First-principles data

Li2SnSe3 (space group Cc) by r2SCAN+rVV10 => volume of the unit cell (Z = 4) 605.8 Å³
Al₂Pd₂Ca (space group No. 139) by r²SCAN => conventional cell volume (Z = 2) 189.4 Å³, volume per atom 18.94 Å³
Pd₂NiO₃ (space group No. 66) by r2SCAN+U => volume of the conventional unit cell 287.3 Å³, number of atoms in the cell 24
CoTiSi (space group No. 129) by GGA-PBEsol => unit cell volume (6 atoms) 77.76 Å³
YTiF6 (space group Fm-3m) by r²SCAN => volume of the conventional unit cell (Z = 4) 568.4 Å³
WMo₃Ta₄ (space group No. 123) by PET-OMAD-S (machine-learned potential) => cell volume 130.9 Å³, number of formula units Z 1
C₂SiGe₅ (space group No. 6) by r²SCAN => cell volume V (8 atoms) 132.9 Å³
RuNiAl2 (space group P4/mmm) by r²SCAN => volume of the conventional unit cell (Z = 1) 50.35 Å³
NiCu2 (space group C2/m) by MACE-MPA-0 (machine-learned potential) => volume of the conventional unit cell 139.3 Å³, number of formula units Z 4
AgAlGeSe4 (space group I-4) by r²SCAN => unit cell volume (Z = 2) 356.2 Å³
CsKH2Br4 (space group I422) by SevenNet-0+D3(BJ) (machine-learned potential) => conventional cell volume 507.5 Å³, number of atoms in the cell 16
Co₆ZrY (space group No. 160) by GGA-PBE => conventional cell volume (hexagonal axes, 72 atoms) 1001 Å³